Computed values

Task: estimate the r2SCAN+SOC result for n-type conduction in orthorhombic WO$_3$ (tungstic oxide) (Pbcn, #60).
Answer: Seebeck coefficient at 300 K and a carrier concentration of 1e+18 cm⁻³ -497 uV/K, Seebeck coefficient at 300 K and a carrier concentration of 1e+19 cm⁻³ -306 uV/K, Seebeck coefficient at 300 K and a carrier concentration of 1e+20 cm⁻³ -145 uV/K and Seebeck coefficient at 300 K and a carrier concentration of 1e+21 cm⁻³ -26 uV/K

Q: What does DFT-r2SCAN give for Cs2HAsO4·2H2O (P21/c)?
A: The C$_{44}$ is 12.9 GPa, the C$_{55}$ is 15.5 GPa, the C$_{66}$ is 6.3 GPa, the C$_{15}$ is 9.1 GPa, the C$_{25}$ is -2.2 GPa and the C$_{35}$ is 6.6 GPa.

Q: What does r2SCAN+rVV10 give for orthorhombic Ag(NH$_3$)$_2$F·2NH$_3$ (Pnna, #52)?
A: The principal component of the electric field gradient at the silver site is -28.8 ×10²¹ V/m², the η$_Q$(Ag) is 0.13, the principal component of the electric field gradient at the fluorine site is 0.52 ×10²¹ V/m² and the η$_Q$(F) is 0.59.

Q: What does DFT-r2SCAN give for orthorhombic GeB$_3$ (Imma, #74)?
A: The compression modulus is 152 GPa.

Q: What does DFT-r2SCAN give for a (01-15) slab of delafossite YbAgO$_2$ (terminated by a half-occupied layer of Ag, with O beneath, from the bulk band edges)?
A: The surface ionization potential is 4.71 eV.

Task: estimate the DFT-HSE06 result for n-type conduction in rhombohedral CsNdS$_2$ (R-3m, #166).
Answer: Seebeck coefficient at 900 K and a carrier concentration of 1e+18 cm⁻³ -662 uV/K, Seebeck coefficient at 900 K and a carrier concentration of 1e+19 cm⁻³ -464 uV/K, Seebeck coefficient at 900 K and a carrier concentration of 1e+20 cm⁻³ -269 uV/K and Seebeck coefficient at 900 K and a carrier concentration of 1e+21 cm⁻³ -104 uV/K

Task: estimate the DFT (LDA) result for orthorhombic La$_2$PtCu (Amm2, #38) ((100) biaxial strain, ε$_∥$ = -3.6%, ε$_⊥$ = 0).
Answer: near-Fermi-level density of states (DOS, window half-width ≈ 0.2 eV) 0.933 states/eV per atom and mean Fermi speed 3.653 10⁵ m/s

Task: estimate the r2SCAN+rVV10 result for triclinic CoNb$_2$S$_6$ (P-1, #2) (evaluated at temperature T = 300 K).
Answer: median heat-carrier speed in the most thermally conductive direction 2.6 km s⁻¹ and median lifetime of the phonons responsible for heat conduction along the easiest heat-flow direction 8.9 ps

Task: estimate the DFT-r2SCAN result for tetragonal V$_4$Mn$_5$Si (P4/mmm, #123).
Answer: volume-normalised absorption cross-section of a small spherical particle in water over 400–700 nm 10 μm²/μm³ and volume-normalised absorption cross-section of a small spherical particle in water over 700–1350 nm 5.3 μm²/μm³

Q: What does DFT-r2SCAN give for the (331) surface of RhAl2 (Fd-3m)?
A: The surface energy is 1.74 J m-2.

Task: estimate the DFT-r2SCAN result for trigonal La$_6$CoSn$_2$S$_{14}$ (P3, #143).
Answer: normalized first moment of the occupied Sn 5s projected density of states about the VBM -8.50 eV, Sn 5p electron count per atom (filled states) 2.0, S 3p electron count per atom (filled states) 4.7 and normalized first moment of the occupied S 3p projected density of states about the VBM -2.13 eV

Task: estimate the DFT-HSE06 result for orthorhombic La$_2$GeTaN$_5$ (Cmc2$_1$, #36).
Answer: calculated E$_g$^dir 1.76 eV, calculated band gap in the presence of spin-orbit coupling 1.44 eV and calculated direct band gap with SOC 1.75 eV

Task: estimate the DFT-r2SCAN result for the (10-1) surface of Ca4Ir8As7 (P21/m) (ending in half a plane of As over CaIr).
Answer: WF 3.79 eV

Q: What does DFT-r2SCAN give for amorphous La$_2$O$_3$-TiO$_2$-SiO$_2$ (molar ratio 36.1:44.9:19) (remark: a learned potential made the glass)?
A: The total dielectric constant (electronic + ionic) is 20.344.

Q: What does DFT-r2SCAN give for tetragonal LaRh$_2$SnGe (P4/nmm, #129)?
A: The principal component of the electric field gradient at the lanthanum site is 6.66 ×10²¹ V/m², the η$_Q$(La) is 0.00, the size of the La NMR quadrupolar coupling C$_Q$ is 33.2 MHz, the La NQR frequency ν$_{NQR}$ (highest line) is 7.11 MHz, the principal component of the electric field gradient at the tin site is -12.2 ×10²¹ V/m² and the η$_Q$(Sn) is 0.00.

Q: What does DFT-r2SCAN give for rhombohedral Pd$_3$AuAl$_4$ (R3, #146)?
A: The ρλ figure of merit along the worst transport axis is 19.7 ×10⁻¹⁶ Ω m².

Q: What does DFT-HSE06 give for monoclinic CaV$_2$O$_2$F$_8$ (C2/m, #12)?
A: The calculated E$_g$^dir is 5.33 eV and the calculated band gap in the presence of spin-orbit coupling is 5.25 eV.

Q: What does DFT-r2SCAN give for YSc2PuO8 (Cmmm)?
A: The Pu-projected spin moment magnitude from a calculation with spin-orbit coupling is 1.06 Bohr magnetons.

Task: estimate the DFT-r2SCAN result for hexagonal ordered Ba$_{0.5}$Sr$_{0.5}$In$_2$ (P-6m2, #187).
Answer: Re ε$_r$ at 633 nm wavelength -12 and imaginary relative permittivity (2nk) at 633 nm 31

Task: estimate the DFT-r2SCAN result for trigonal Zr$_2$PdCu$_3$Al$_2$ (P3m1, #156).
Answer: CIELAB lightness L* 75, a* value -2, yellowness (b*) 1 and C*$_{ab}$ 2

Q: What does DFT-r2SCAN give for tetragonal Ag$_2$CuIn (I-4m2, #119)?
A: The average Bader charge of Ag is -0.20 e, the average Bader charge of Cu is -0.02 e and the average Bader charge of In is 0.41 e.

Task: estimate the DFT-r2SCAN result for rhombohedral ZnIn$_2$SnO$_6$ (R3, #146) (+2.4% [0001] uniaxial strain).
Answer: lowest zone-center optical phonon frequency (negative if imaginary) 103.5 cm⁻¹, ⟨ε$_∞$⟩ 4.375 and direction-averaged n(0) 2.091

Q: What does DFT-r2SCAN give for tetragonal Ti$_4$Co$_5$Ga (P4/mmm, #123)?
A: The compression modulus is 164 GPa.

Task: estimate the r2SCAN+SOC result for n-type conduction in monoclinic ZnSb$_2$F$_8$ (C2/m, #12).
Answer: Seebeck coefficient at 900 K and a carrier concentration of 1e+18 cm⁻³ -763 uV/K, Seebeck coefficient at 900 K and a carrier concentration of 1e+19 cm⁻³ -564 uV/K, Seebeck coefficient at 900 K and a carrier concentration of 1e+20 cm⁻³ -367 uV/K and Seebeck coefficient at 900 K and a carrier concentration of 1e+21 cm⁻³ -178 uV/K